DFT results

r²SCAN predicts that tetragonal Sc₅PdZn₄ (space group P4/mmm, No. 123) has a field gradient Vzz (Pd) of -2.31 ×10²¹ V/m², a field gradient's asymmetry (Pd) of 0.00, a quadrupole coupling size (Pd) of 36.9 MHz and a highest NQR line (Pd) of 11.1 MHz.

GGA-PBEsol gives the (010) surface of CsCl2 (space group C2/m) (4.7 Å film) a surface electron affinity of 3.61 eV.

r²SCAN gives orthorhombic Sr₄Ti₄O₁₁ (space group Amm2, No. 38) (remark: with most of the surface rearranged) an elongation of the equilibrium shape of 1.04, a flatness of the equilibrium shape of 1.069, a share of the equilibrium shape on its main form of face of 33 %, a mean surface energy of the equilibrium shape of 1.13 J/m², a formation energy of a 5 nm particle of -3.206 eV per atom and a sphericity of the equilibrium shape of 0.96.

r²SCAN predicts that the (101) surface of CuMoO4-III (space group P-1) (ending in O over O) has a moment within spheres of topmost atoms (Cu) of 0.61 μB.

r²SCAN gives monoclinic Hg₄SiS₆ (space group Cc, No. 9) an energy above hull of 13 meV/atom, a cohesive energy of 2.57 eV/atom, a density of 6.47 g/cm³ and a formation energy with spin-orbit coupling of -0.376 eV/atom. Measurements on it find a density of 6.67 g/cm³ (monoclinic).

r²SCAN predicts that Ba3Zn8In3 (space group Immm) has an absorption of a small sphere in water (400 to 700 nm) of 16 μm²/μm³ and an absorption of a small sphere in water (700 to 1350 nm) of 3.8 μm²/μm³.

r²SCAN predicts that Sm2CoGa8 (space group P4/mmm) has a permittivity at 633 nm (ε1) of -5.6 and a permittivity at 633 nm (ε2) of 31.

GGA-PBEsol gives tetragonal MoCu₆Zn (space group P4/mmm, No. 123) an elastic constant C33 of 189.3 GPa, an elastic constant C44 of 102.5 GPa, a Poisson's ratio (Hill average) of 0.359, a longitudinal speed of sound in a polycrystal of 5.105 km/s, a transverse speed of sound in a polycrystal of 2.396 km/s and an elastic Debye temperature of 348.9 K.

r²SCAN+rVV10 gives monoclinic Ag₃PtSbTe₄ (space group P2₁/c, No. 14) a volume of 25.0 Å³ per atom.

r²SCAN+rVV10 predicts that Fm-3m BaF2(111) on Fdd2 Ag2O3(010), fit 2 has a work of separation of 0.815 J/m², a shortest distance across of 2.00 Å and an interface dipole of -0.757 eV.

r²SCAN predicts that cubic La₃Mg₅ (space group Im3̄m, No. 229) has a mean Bader charge (La) of 0.50 e and a mean Bader charge (Mg) of -0.30 e.

r²SCAN gives triclinic Ba₃Sb₂O₆ (space group P1̄, No. 2) a strongest infrared line of 604 cm-1, a strongest infrared line's intensity of 741 km/mol, a total infrared intensity of 6567 km/mol and a highest polar longitudinal frequency of 699 cm-1.

r²SCAN+rVV10 on a learned potential's paths gives Inᵢ migration in luzonite-type In₃GaAs₄ (space group P4̄3m, No. 215) (ion charge: 3, path: the easiest) a migration barrier of 0.73 eV.

r²SCAN predicts that orthorhombic La₅RuSi₂ (space group Pbam, No. 55) has a unscreened plasma energy of free electrons of 2.14 eV, a least unscreened plasma energy over polarisations of 1.99 eV, a lowest plasmon of 12.59 eV, a sunlight absorbed by an opaque piece of 46 %, a daylight through a 10 nm film of 24 % and a width of hyperbolic range of 0.00 eV.

r²SCAN shifted to the HSE06 gap gives orthorhombic Li₃FeN₂ (space group Ibam, No. 72) an onset of direct absorption at 1 per μm of 3.42 eV, a computed onset above band gap of 0.29 eV, an onset of direct absorption at 10 per μm of 3.51 eV, a direct absorption at 589 nm of 0.00 per μm and an efficiency of an ideal solar cell 0.5 μm thick by direct absorption of 1.5 %.

r²SCAN gives rhombohedral Y₃Co₂Ni₇ (space group R3̄m, No. 166) a field gradient Vzz (Co) of -3.55 ×10²¹ V/m², a field gradient's asymmetry (Co) of 0.00, a quadrupole coupling size (Co) of 36.0 MHz and a highest NQR line (Co) of 7.72 MHz.

HSE predicts that triclinic C₂₈H₁₈N₄O₂ (space group P1̄, No. 2) has a computed band gap of 1.97 eV.

r²SCAN+SOC gives rhombohedral Ag₃Al₄ (space group R3, No. 146) a density of states within about 0.4 eV of the Fermi level of 0.314 states/eV per atom.

HISS gives a two-dimensional (2D) nanosheet of monoclinic CuC₄N₂H₄Cl₂ (space group C2/m, No. 12) (1L) a hole mass (harmonic mean over directions) of 1.049 m_e and a largest spin moment on one atom of 0.724 μB.

HSE06 + SOC gives holes in the valence band of monoclinic Rb₂C₆O₄Br₂·2H₂O (space group P2₁/c, No. 14) a Seebeck coefficient at 600 K (doping 1e+18 per cm³) of 765 μV/K, a Seebeck coefficient at 600 K (doping 1e+19 per cm³) of 567 μV/K, a Seebeck coefficient at 600 K (doping 1e+20 per cm³) of 368 μV/K and a Seebeck coefficient at 600 K (doping 1e+21 per cm³) of 161 μV/K.

HSE predicts that a gallium vacancy defect (Vac_Ga) in tetragonal AgMg₂GaTe₄ (space group I4̄2m, No. 121) has a transition level above valence band (0/-2) of 1.18 eV, a transition level below conduction band (0/-2) of 1.00 eV, a transition level above valence band (-2/-3) of 1.58 eV and a transition level below conduction band (-2/-3) of 0.59 eV.

r²SCAN gives tetragonal Ni₃As (space group I4̄, No. 82) a mean Bader charge (Ni) of 0.09 e and a mean Bader charge (As) of -0.26 e.

r²SCAN+rVV10 predicts that monoclinic Zn(H₂SO₄)₂(HSO₄)₂ (space group P2₁/c, No. 14) has a hole mass (at 5° from a) of 2.5 m_e and a hole mass (at 5° from the normal to the ab plane) of 22 m_e.

r²SCAN+rVV10 gives monoclinic La₃YSb₃ (space group C2, No. 5) a resistivity times mean free path along worst axis of 30.7 ×10⁻¹⁶ Ω m².

r²SCAN predicts that orthorhombic NaErTi₂O₆ (space group Pmc2₁, No. 26) (remark: 4f levels left out) has a computed band gap of 3.37 eV.

r²SCAN+U gives CuFeAlO4 (space group P4122) a field gradient Vzz (Al) of 0.51 ×10²¹ V/m², a field gradient's asymmetry (Al) of 0.96, a quadrupole coupling size (Al) of 1.80 MHz and a highest NQR line (Al) of 0.478 MHz.

r²SCAN+U gives FeSnIrO6 (space group P-31c) a mean Bader basin volume (Fe) of 8.1 Å³, a mean Bader basin volume (Sn) of 9.9 Å³, a mean Bader basin volume (Ir) of 11.2 Å³ and a mean Bader basin volume (O) of 11.7 Å³.

r²SCAN+rVV10 with HSE06 band edges predicts that Ta on Cu's site in Tl3Cu3Ta2S8 (space group C2) (site 4c at 0.13 0.25 0.68) has an emission width at 300 K (hole capture at charge 0) of 0.27 eV.

r²SCAN gives the (110) surface of RbSiH3 (space group P21/m) (14.0 Å film) a surface electron affinity of 1.70 eV.

r²SCAN predicts that monoclinic Cu₂PdTe₂Se (space group C2/m, No. 12) has a states at the Fermi level per eV per atom of its element (Cu 3d) of 0.17, a states at the Fermi level per eV per atom of its element (Pd 4d) of 0.21, a states at the Fermi level per eV per atom of its element (Te 5s) of 0.009, a states at the Fermi level per eV per atom of its element (Te 5p) of 0.36 and a states at the Fermi level per eV per atom of its element (Se 4p) of 0.33.

HSE predicts that rhombohedral Ag₃ZrF₇ (space group R3m, No. 160) has a computed smallest direct gap of 3.394 eV and a median energy of the optical transitions of 11.63 eV.

r²SCAN gives orthorhombic Hf₂TaO₂N₃ (space group Cmcm, No. 63) a bulk modulus of 216 GPa.